Task: estimate the DFT-PBEsol result for MnFeNi2 in Pmmm (remark: not the ground state).
Answer: total spin moment 4.87 μB per formula unit

Task: estimate the vdW-DF-cx result for PbPtSe3 in Pnma.
Answer: total spin moment 0.00 μB per formula unit

Q: What does optB86b-vdW give for tetragonal pentavanadium trisilicide?
A: The total spin moment is 0.00 μB per formula unit.

Q: What does DFT (r2SCAN) give for V2S3O10 in C2/c (remark: another spin order may be lower)?
A: The total spin moment is 4.00 μB per formula unit.